Formula, Symmetry, System, Method, Remark, Result
LaGa2Ge2, P-3m1, -, r2SCAN+SOC, -, density of states N(E) averaged over approximately E_F ± 0.2 eV 0.353 states/eV per atom
Mn3Al2B2, Cmmm, -, r²SCAN, -, density of states N(E) averaged over approximately E_F ± 0.2 eV 0.504 states/eV per atom; electron spin polarization in an energy window around E_F -22.96 %; maximum local spin moment 3.256 Bohr magnetons
Fe4ReV, "F-43m, No. 216", (001)-plane biaxial strain: +1%, r²SCAN, doubtful, density of states N(E) averaged over approximately E_F ± 0.2 eV 0.928 states/eV per atom; electron spin polarization in an energy window around E_F -4.71 %; maximum local spin moment 2.689 Bohr magnetons; orbital moment of the most magnetic element 0.059 Bohr magnetons; total energy per atom referenced to zero strain 2.573 meV/atom; ⟨σ_∥⟩ (tension positive) 3.333 GPa
Sn3Al2Ba, "P6/mmm, No. 191", -, PBEsol, doubtful: it relaxed to a cell whose proportions differ from the given one's by over 8%, density of states N(E) averaged over approximately E_F ± 0.2 eV 0.510 states/eV per atom; unscreened plasma energy averaged over polarisation directions 6.522 eV; unscreened plasma energy in the basal plane 5.710 eV; unscreened plasma frequency along c 7.899 eV; directionally averaged resistivity–mean free path product 11.61 10⁻¹⁶ Ω m²; in-plane ρλ product 14.25 10⁻¹⁶ Ω m²
ScY2Mg(110) surface, "P4/mmm, No. 123", 5.0 Å thick film, HSE06, -, density of states N(E) averaged over approximately E_F ± 0.2 eV 0.810 states/eV per atom
Mo3V2Ta3(010) surface, "Immm, No. 71", 11.2 Å thick film, r²SCAN, -, density of states N(E) averaged over approximately E_F ± 0.2 eV 0.904 states/eV per atom
nickel monosilicide, -, "(001) slab, roughly 11 Å in thickness, outermost Ni sites occupied by Pt", PBEsol, -, density of states N(E) averaged over approximately E_F ± 0.2 eV 0.331 states/eV per atom
Hf4Si2GeZn, "P-6m2, No. 187", -, PBEsol, -, density of states N(E) averaged over approximately E_F ± 0.2 eV 0.518 states/eV per atom
FeSi2, P4/mmm, -1% uniaxial strain along [001], LAK, -, density of states N(E) averaged over approximately E_F ± 0.2 eV 0.371 states/eV per atom; average v_F 2.620 10⁵ m/s; total energy per atom referenced to zero strain 1.785 meV/atom; uniaxial normal stress (compression negative) -4.655 GPa
Ta2Si3, "C2/m, No. 12", at the lattice parameters of Ta2Al3, r²SCAN, -, density of states N(E) averaged over approximately E_F ± 0.2 eV 0.317 states/eV per atom
Al3CuCo, "I4mm, No. 107", at the lattice parameters of RuCuAl3, WC, -, density of states N(E) averaged over approximately E_F ± 0.2 eV 0.518 states/eV per atom; electron spin polarization in an energy window around E_F -38.58 %; maximum local spin moment 0.330 Bohr magnetons
Ag3PdHf2, "P4mm, No. 99", -, MS-B86bl, -, density of states N(E) averaged over approximately E_F ± 0.2 eV 0.441 states/eV per atom
BAlNAs, "R3m, No. 160", -, HISS, -, density of states N(E) averaged over approximately E_F ± 0.2 eV 0.132 states/eV per atom
PtV3Hf2, "R-3m, No. 166", -0.75% uniaxial deformation along [0001], LDA, -, density of states N(E) averaged over approximately E_F ± 0.2 eV 0.856 states/eV per atom
AlGeSb, "P-3m1, No. 164", -, PBEsol, -, density of states N(E) averaged over approximately E_F ± 0.2 eV 0.073 states/eV per atom
Ca3Mg, P-6m2, -, HSE06, -, density of states N(E) averaged over approximately E_F ± 0.2 eV 0.963 states/eV per atom
Ir5Mo4Mg(101) surface, "P4/mmm, No. 123", 11.0 Å thick film, LDA, -, density of states N(E) averaged over approximately E_F ± 0.2 eV 0.805 states/eV per atom
PdZn6Co, "P4/mmm, No. 123", at 5 gigapascals, BEEF-vdW, -, density of states N(E) averaged over approximately E_F ± 0.2 eV 0.508 states/eV per atom
Mo2TiNbSi4, "Pm, No. 6", -, TM, -, density of states N(E) averaged over approximately E_F ± 0.2 eV 0.539 states/eV per atom
Ag3Ni3La2Sr, "P-62m, No. 189", -, WC, -, density of states N(E) averaged over approximately E_F ± 0.2 eV 0.533 states/eV per atom
Ni2Co2Fe3Mn, "Amm2, No. 38", at 15 gigapascals, PBEsol, -, density of states N(E) averaged over approximately E_F ± 0.2 eV 1.147 states/eV per atom; electron spin polarization in an energy window around E_F 20.22 %; maximum local spin moment 2.097 Bohr magnetons
ordered LaAs0.8Sb0.2, "I4/mmm, No. 139", -, AM05, -, density of states N(E) averaged over approximately E_F ± 0.2 eV 0.093 states/eV per atom
Pt5Rh, "C2/m, No. 12", -, PBEsol, -, density of states N(E) averaged over approximately E_F ± 0.2 eV 1.816 states/eV per atom
AlZn2Ti3, "P4/mmm, No. 123", -, vdW-DF3-opt2, -, density of states N(E) averaged over approximately E_F ± 0.2 eV 0.982 states/eV per atom